Simulation summary

Within r2SCAN, Pd3S2 (R32) is found to have a density of 7.41 g/cm³, an energy above competing phases of 114 meV/atom, a cohesive energy of 3.92 eV/atom and a states at Fermi level of 0.36 per eV per atom. CaI12La6Os (R-3) was studied in r²SCAN+rVV10, where its energy above hull equals 0.0 meV/atom, its cohesive energy equals 4.26 eV/atom, its density equals 5.17 g/cm³ and its formation energy with spin-orbit coupling equals -1.561 eV/atom. Within r²SCAN + spin-orbit coupling, Cd2MgO4Zn (Imma) (remark: The undoped crystal's own electrons and holes change the coefficient by 10 μV/K or more up to 10¹⁸ per cm³ at 900 K, and the second set's often at heavier doping and lower temperature too. Those values hang on the gap, and on giving electrons and holes the same relaxation time. r2SCAN usually makes a gap too narrow. HSE06 gives these bands a gap of 1.92 eV) is found to have a undoped conductivity over relaxation time (a, 600 K) of 0.00068 ×10¹⁸ per Ω m s, a undoped conductivity over relaxation time (a, 900 K) of 0.031 ×10¹⁸ per Ω m s, a undoped conductivity over relaxation time (b, 600 K) of 0.00067 ×10¹⁸ per Ω m s, a undoped conductivity over relaxation time (b, 900 K) of 0.031 ×10¹⁸ per Ω m s, a undoped conductivity over relaxation time (c, 600 K) of 0.00072 ×10¹⁸ per Ω m s and a undoped conductivity over relaxation time (c, 900 K) of 0.032 ×10¹⁸ per Ω m s. Li_Cd in CdS3Zn2 (Cc) (at the defect's most favorable μ limit) was studied in r²SCAN with HSE06 band edges, where its formation energy with Fermi level in mid gap equals 0.06 eV. Within PET-OMat-S (machine-learned potential), AuNiSn4 (P4/mmm) is found to have a volume of 23 Å³/atom. CaMg3Pd (Cmmm) was studied in r2SCAN, where its states at the Fermi level per eV per atom of its element (Ca 3d) equals 0.67 and its states at the Fermi level per eV per atom of its element (Pd 4d) equals 0.10. Within r2SCAN, Zr5Fe2Sb (I4/mcm) is found to have a sizes of spin moments (with spin-orbit coupling, Fe) of 2.34 μB. Within r2SCAN, Pt9VZr2 (P4/mmm) is found to have a sizes of spin moments (with spin-orbit coupling, V) of 1.74 μB and a net spin moment (with spin-orbit coupling) of 1.64 μB per formula unit. Al2AsP (P-4m2) was studied in r²SCAN+rVV10, where its lattice thermal conductivity along a at 300 K by the Boltzmann equation in r2SCAN equals 69.11 W/(m K), its lattice thermal conductivity along b at 300 K by the Boltzmann equation in r2SCAN equals 69.11 W/(m K), its lattice thermal conductivity along c at 300 K by the Boltzmann equation in r2SCAN equals 54.48 W/(m K), its free path beyond which half of the heat is carried at 300 K by the Boltzmann equation in r2SCAN equals 443.8 nm, its mean lattice thermal conductivity with one isotope of each element at 300 K by the Boltzmann equation in r2SCAN equals 64.23 W/(m K) and its share of the heat-carrying phonons' scattering that is by four-phonon collisions at 300 K by the Boltzmann equation in r2SCAN equals 8.0 %. Mn3Nb2Pt (P6_3/mmc) was studied in r2SCAN, where its electrons per atom (filled shells, Nb 4d) equals 4.4, its band centre from the Fermi level (filled shells, Nb 4d) equals -1.98 eV, its electrons per atom (filled shells, Mn 3d) equals 5.6, its band centre from the Fermi level (filled shells, Mn 3d) equals -2.97 eV, its electrons per atom (filled shells, Pt 5d) equals 8.8 and its band centre from the Fermi level (filled shells, Pt 5d) equals -4.50 eV. Within r²SCAN+rVV10, ErNiSb(110) [F-43m] on a MoTe2(0001) [P6_3/mmc] substrate is found to have a work of separation of 0.773 J/m², a shortest distance across of 2.51 Å and an interface dipole of -0.474 eV. Within r2SCAN, NbPRh (Pnma) (remark: In frozen waves, with the same functional and other k-points, the mode nearest to the one at 76 cm⁻¹ lies at 87, so that frequency is doubtful) is found to have a percent change of axes for 1 percent of volume (a) of 0.43, a percent change of axes for 1 percent of volume (b) of 0.29 and a percent change of axes for 1 percent of volume (c) of 0.28.